First-principles data

Task: estimate the r²SCAN+rVV10 result for BaTiTeO$_{6}$ (Pmc2$_{1}$).
Answer: magnetic moment per formula unit 0.00 μB

Task: estimate the r²SCAN+rVV10 result for BaTa2S4 (P2221).
Answer: magnetic moment per formula unit 0.00 μB

Q: What does SCAN give for CoCuAl (F$\bar{4}$3m) (remark: another spin order may be lower)?
A: The magnetic moment per formula unit is 1.60 μB.

Q: What does rev-vdW-DF2 give for NH$_{3}$F (R$\bar{3}$m)?
A: The magnetic moment per formula unit is 0.00 μB.

Q: What does r²SCAN+rVV10 give for Ba$_{2}$BiTe (P6$_{3}$/mmc)?
A: The magnetic moment per formula unit is 0.00 μB.

Task: estimate the PBE result for Y3Ni13C2 (P6/mmm) (remark: another spin order may be lower).
Answer: magnetic moment per formula unit 2.0 μB

Q: What does r2SCAN give for HoSH (P-6m2) (remark: another spin order may be lower)?
A: The magnetic moment per formula unit is 3.96 μB.

Q: What does r2SCAN give for CaGdIn$_{2}$ (P4/mmm)?
A: The magnetic moment per formula unit is 0.00 μB.